Computed values

compound & space group & functional & remark & theoretical band gap [eV] \\
\hline
K$_{3}$La$_{2}$NdTe$_{6}$ & C2/m, No. 12 & HSE06 & 4f levels left out & 2.09 \\